Computed values

Compound & Symmetry & Functional & Bulk modulus [GPa] \\
\hline
Ti2MnGa & P4/mmm & r2SCAN & 161 \\
LaAg$_3$Zn & Cm & PBEsol & 79 \\
AgCrTiS$_4$ & P2 & r2SCAN & 59 \\
wurtz-stannite AgCd$_2$GaSe$_4$ & - & r2SCAN+rVV10 & 56 \\